Calculated properties

## TiSi4C5 (R3m)
PBE results
unit cell volume (hexagonal axes, Z = 3): 331.0 Å³

## CrGeN2 (P63/mmc)
r²SCAN results
unit cell volume: 80.82 Å³
number of formula units Z: 2
volume per atom: 10.10 Å³

## Li3Sc3Pt2Sn3 (P3m1)
r²SCAN results
unit cell volume: 199.4 Å³
number of atoms in the cell: 11
volume per atom: 18.13 Å³

## InSi (Cmcm)
r²SCAN results
unit cell volume (Z = 4): 177.3 Å³

## VWO5 (I4mm)
PET-OMat-S (machine-learned potential) results
unit cell volume (Z = 2): 245.3 Å³
volume per atom: 17.52 Å³

## rocksalt indium(II) telluride
LAK results
unit cell volume: 261.0 Å³
number of formula units Z: 4

## Li3PS4 (Pmn21)
HSE06 results
unit cell volume (Z = 2): 315.2 Å³

## Mg5Zn3O8 (Pm)
rigid-ion Morse (force field) results
unit cell volume (16 atoms): 191.0 Å³

## Zr2In (P63/mmc)
r²SCAN results
unit cell volume: 134.2 Å³
number of atoms in the cell: 6
volume per atom: 22.37 Å³

## Co2Li11 (I-43m)
PBEsol results
remark: not the ground state
unit cell volume (Z = 4): 823.6 Å³

## aluminium antimonide (P42/mnm)
sX-LDA results
unit cell volume (Z = 4): 235.4 Å³

## RbCrAsO4 (P-1)
PBE+U results
unit cell volume: 246.3 Å³
number of formula units Z: 2